r2SCAN+rVV10 run on R-3m Sb2Te3(0001) on Fdd2 PtF4(100) finished: interfacial work of separation = 0.745 J m-2, shortest interfacial contact distance = 2.65 angstrom, interface dipole potential step ΔV = -4.95 eV
r2SCAN+U run on Ac3NiGa2O9 (space group P-3m1) finished: absolute value of the spin moment μS at the Ni site (SOC included) = 1.24 μB, net spin magnetisation including spin-orbit coupling = 1.00 μB per formula unit
r²SCAN run on Hg₂GeSiP₄ (space group I4̄, #82), (100) face finished: surface energy per unit area = 0.76 J m-2
r²SCAN run on Rb2Ga3 (space group I4/mmm) finished: convex hull distance ΔE_hull = 0.0 meV per atom, cohesive energy per atom = 2.21 eV/atom, volumetric mass density = 4.28 g/cm^3
r²SCAN run on ThRe4P2 (space group Cmmm) finished: CIE L* = 77, CIELAB a* = 1, b* = -4, C*ab = 4
HSE06 run on GaCrBr₂F (space group P4/mmm, #123) finished: size of the largest magnetic moment inside any chromium atomic sphere = 3.06 μB
PBEsol run on ordered Ba₂Sb₀.₅P₀.₅ (space group P4/mmm, #123) finished: minimum optical phonon frequency ω_min at the Γ point (imaginary modes negative) = 43.94 cm^-1, ρab (phonon-limited, 300 K) = 70.59 μΩ-cm, c-axis resistivity due to electron-phonon scattering at room temperature = 70.98 μΩ-cm, electron-phonon coupling strength λ = 0.289, mean free path of electrons at room temperature = 5.067 nm
r2SCAN+rVV10 run on Cs3Y2PaS6 (space group C2/m) finished: N_4d(EF) of Y in states/(eV·Y atom) = 0.87, N_6d(EF) of Pa in states/(eV·Pa atom) = 0.63, N_5f(EF) of Pa in states/(eV·Pa atom) = 1.76, N_3p(EF) of S in states/(eV·S atom) = 0.052